Simulation summary

* Ni₃Pt₅Co₂ [C2/m]: DFT (r2SCAN) density of states within about 0.2 eV of the Fermi level 0.856 states/eV per atom, spin polarisation near the Fermi level -62.17 %, largest spin moment on one atom 2.164 μB
* FeCoScGe₂ [I-4m2], -0.75% biaxial strain in the (001) plane: hybrid DFT (HSE06) density of states within about 0.2 eV of the Fermi level 0.325 states/eV per atom, energy relative to the unstrained cell 1.499 meV/atom, mean in-plane stress, positive in tension -2.124 GPa
* InPt₆Mn [P4/mmm], +5.4% shear strain between [110] and [001]: WC density of states within about 0.2 eV of the Fermi level 0.777 states/eV per atom, spin polarisation near the Fermi level 14.33 %, largest spin moment on one atom 3.592 μB
* CdZnPtRh [Pmmm]: BLYP density of states within about 0.2 eV of the Fermi level 0.356 states/eV per atom
* Sc₄Ge₂N [I4/mmm]: DFT (r2SCAN) density of states within about 0.2 eV of the Fermi level 0.836 states/eV per atom
* InPd₃ [Pm-3m], +2% uniaxial strain along [001]: DFT (PBEsol) density of states within about 0.2 eV of the Fermi level 0.824 states/eV per atom, mean Fermi velocity 3.512 10⁵ m/s, energy relative to the unstrained cell 1.140 meV/atom, uniaxial stress, positive in tension 1.337 GPa
* GaNi₄Nb [C2/m], +2% biaxial strain in the (010) plane: hybrid DFT (HSE06) (remark: doubtful: it relaxed to a cell whose proportions differ from the given one's by over 8%) density of states within about 0.2 eV of the Fermi level 0.440 states/eV per atom, energy relative to the unstrained cell 3.552 meV/atom, mean in-plane stress, positive in tension 2.142 GPa
* GaScY [P4/nmm], on the lattice of YScSn: SCAN density of states within about 0.2 eV of the Fermi level 1.176 states/eV per atom
* ZnRuCa₂O₆ [I4/m]: DFT (PBEsol) density of states within about 0.2 eV of the Fermi level 0.380 states/eV per atom, spin polarisation near the Fermi level 93.98 %, largest spin moment on one atom 1.079 μB
* BaAu4Sb2 [R-3m], on the lattice of SrAu4Sb2: DFT (PBEsol) density of states within about 0.2 eV of the Fermi level 0.274 states/eV per atom
* SnInAg [Cm]: DFT (PBEsol) density of states within about 0.2 eV of the Fermi level 0.394 states/eV per atom, mean Fermi velocity 11.04 10⁵ m/s, Drude plasma energy (mean over directions) 8.536 eV, resistivity times mean free path, ρλ (mean over directions) 9.057 10⁻¹⁶ Ω m²
* PtCo₅TaTi [Pmm2]: HSEsol density of states within about 0.2 eV of the Fermi level 0.335 states/eV per atom
* Ir₄YCa [F-43m]: mBEEF density of states within about 0.2 eV of the Fermi level 0.882 states/eV per atom
* PtCaGe [Imm2], at 4.5 GPa: DFT (r2SCAN) density of states within about 0.2 eV of the Fermi level 0.331 states/eV per atom
* CuCo₄Zr [F-43m], spins tetrahedral: DFT (PBEsol) (remark: doubtful) density of states within about 0.2 eV of the Fermi level 1.815 states/eV per atom
* VP₄ [C2/c], +1.5% biaxial strain in the (100) plane: DFT (LDA) density of states within about 0.2 eV of the Fermi level 0.503 states/eV per atom
* TaTiVGe₃ [Imm2], at 5 GPa: DFT (PBEsol) density of states within about 0.2 eV of the Fermi level 0.762 states/eV per atom
* Pt₃Co₄Mn₃ [P3m1]: DFT (LDA) (remark: doubtful: the run may have ended in a false, metastable or unconverged electronic or spin state) density of states within about 0.2 eV of the Fermi level 1.180 states/eV per atom, spin polarisation near the Fermi level -19.50 %, largest spin moment on one atom 1.765 μB
* FeB [P-6m2]: WC density of states within about 0.2 eV of the Fermi level 0.440 states/eV per atom, mean Fermi velocity 3.639 10⁵ m/s
* CoRuZrHf [F-43m]: hybrid DFT (HSE06) density of states within about 0.2 eV of the Fermi level 0.301 states/eV per atom, spin polarisation near the Fermi level 47.13 %, shear modulus (Hill average) 86.07 GPa, Young's modulus (Hill average) 220.2 GPa, elastic constant C11 285.0 GPa, elastic constant C12 106.6 GPa
* IrCoV₂La [Cmcm]: BLYP density of states within about 0.2 eV of the Fermi level 0.823 states/eV per atom
* HfZrAg [P4/nmm], (100) surface, 7.7 Å film: r²SCAN+rVV10+SOC density of states within about 0.2 eV of the Fermi level 0.817 states/eV per atom
* YB₂C₂ [I4/mcm]: LAK density of states within about 0.2 eV of the Fermi level 0.159 states/eV per atom
* hexagonal diamond Sn [P63/mmc], -0.5% biaxial strain in the (0001) plane: hybrid DFT (HSE06) density of states within about 0.2 eV of the Fermi level 0.011 states/eV per atom, energy relative to the unstrained cell 0.586 meV/atom, mean in-plane stress, positive in tension -0.524 GPa